Computed values

compound; symmetry; case; method; harmonic vibrational heat capacity at 298 K calculated with r2SCAN [J/(mol K)]; experiment
Ba2GaPbN; P21/m; -; r2SCAN+rVV10, harmonic, at constant volume; 117.0; -
HgCd2Te2Se; Cmc21; -; r2SCAN+rVV10, harmonic, at constant volume; 145.8; -
V₈O; No. 136; -; r2SCAN, harmonic, at constant volume; 194.4; -
MoTeSe; No. 62; -; r2SCAN+rVV10, harmonic, at constant volume; 69.6; -
TiS; No. 194; -; r2SCAN, harmonic, at constant volume; 43.4; heat capacity = 11.495 cal/(mol K) (298 K)
SiTe₂; No. 14; -; r2SCAN, harmonic, at constant volume; 69.0; -
DyThNi₄; No. 47; -; r2SCAN, harmonic, at constant volume; 144.0; -
ZrFeAl; No. 38; -; r2SCAN, harmonic, at constant volume; 68.1; -
Sr2Ag2ZrS5; C2/m; -; r2SCAN, harmonic, at constant volume; 235; -
ZnGaGeN₃; No. 4; -; r2SCAN, harmonic, at constant volume; 105.6; -
La2CdO4; Pnma; -; r2SCAN, harmonic, at constant volume; 149.8; -
Ba₇Ca(O₂)₈; No. 8; -; r2SCAN, harmonic, at constant volume; 511; -
SmS₂; No. 12; -; r2SCAN, harmonic, at constant volume; 68.4; -
A15 Nb₃Rh; -; -; r2SCAN, harmonic, at constant volume; 94.4; -
Fe7Co8Sn; Pm-3m; -; r2SCAN, harmonic, at constant volume; 362; -
delafossite CuGaO₂; No. 166; element: Cu; r2SCAN, harmonic, at constant volume; 76.8; -
perovskite CaFeO₃; No. 62; -; r2SCAN, harmonic, at constant volume; 100.5; -
V₂Ni₂Pt; No. 71; -; r2SCAN, harmonic, at constant volume; 116.0; -
ZnAlSbTe; No. 160; element: Zn; r2SCAN, harmonic, at constant volume; 93.6; -
Ru₃OsGa₄Al₄; No. 99; -; r2SCAN, harmonic, at constant volume; 269; -
Ag₂CdSiSe₄; No. 121; -; r2SCAN+rVV10, harmonic, at constant volume; 187.2; -
Sc₃Rh₂Si₃; No. 63; -; r2SCAN, harmonic, at constant volume; 178.4; -
LaYTe₃; No. 63; -; r2SCAN, harmonic, at constant volume; 122.0; -
rock salt TaC; No. 225; -; r2SCAN, harmonic, at constant volume; 36.8; heat capacity = 36.74 J/(mol K) (298.16 K)